Computed values

Task: estimate the r2SCAN+rVV10 result for triclinic C17H19ClN2Ti (P-1).
Answer: hole mass 21° off [11−1] 26 m₀ and effective hole mass along a direction 17 degrees from the crystallographic b axis 47 m₀

Q: What does r2SCAN+rVV10 give for monoclinic SiI2Br (C2/m)?
A: The effective mass of holes in the b direction is 2.4 m₀, the hole mass 4° off [101] is 2.4 m₀ and the effective hole mass m_h parallel to [10−1] is 6.0 m₀.

Q: What does r2SCAN give for orthorhombic MgGa4S7 (Pmn21)?
A: The effective mass of holes in the c direction is 0.58 m₀, the m_h* (∥ a) is 6.7 m₀ and the effective mass of holes in the b direction is 49 m₀.

Task: estimate the r2SCAN+rVV10 result for rhombohedral Pb2CdUS6 (R3).
Answer: effective hole mass parallel to the ab plane 2.7 m₀ and effective mass of holes in the c direction 12 m₀

Q: What does r2SCAN give for rhombohedral RaSr2(PO4)2 (R-3m)?
A: The effective hole mass parallel to the ab plane is 3.5 m₀ and the effective mass of holes in the c direction is 12 m₀.

Task: estimate the r2SCAN result for monoclinic Ag2OF2 (C2/m).
Answer: effective mass of holes in the c direction 0.96 m₀ and effective mass of holes in the b direction 0.97 m₀

Q: What does r2SCAN+U give for rhombohedral LiTb2FeO6 (R-3)?
A: The effective hole mass parallel to the ab plane is 2.8 m₀ and the effective mass of holes in the c direction is 0.69 m₀.

Task: estimate the r2SCAN+U result for SnV3O8 (Cm).
Answer: effective mass of holes in the b direction 4.7 m₀

Q: What does r2SCAN give for Sr2CuAgAs2 (P-6m2)?
A: The effective hole mass parallel to the ab plane is 0.14 m₀ and the effective mass of holes in the c direction is 0.99 m₀.

Task: estimate the r2SCAN+U result for monoclinic MgTiO(BO3) (P21/c).
Answer: hole effective mass at 7 degrees from the direction perpendicular to the bc plane 34 m₀

Q: What does r2SCAN+rVV10 give for C11H14N4O2 (P1)?
A: The hole effective mass at 2 degrees from the crystallographic a direction is 4.0 m₀.

Task: estimate the r2SCAN+rVV10 result for Ba3SrCa2S6 (C2/m).
Answer: hole effective mass perpendicular to the ab plane 0.91 m₀, m_h* (∥ a) 1.0 m₀ and effective mass of holes in the b direction 1.0 m₀

Q: What does r2SCAN+rVV10 give for triclinic C10H10Cl2HgN6O2 (P-1)?
A: The hole effective mass at 4 degrees from the direction perpendicular to the bc plane is 0.87 m₀ and the effective hole mass along a direction 6 degrees from the crystallographic b axis is 17 m₀.

Q: What does r2SCAN give for orthorhombic Ra2PoF8 (Imm2)?
A: The effective mass of holes in the b direction is 2.9 m₀, the m_h* (∥ a) is 4.2 m₀ and the effective mass of holes in the c direction is 6.6 m₀.

Q: What does r2SCAN+rVV10 give for C26H22Br2N2O4 (P-1)?
A: The hole mass 6° off [1−10] is 1.4 m₀ and the hole mass 12° off [110] is 24 m₀.

Task: estimate the r2SCAN+rVV10 result for orthorhombic C14H8O3 (P21212).
Answer: m_h* (∥ a) 4.2 m₀ and effective mass of holes in the b direction 18 m₀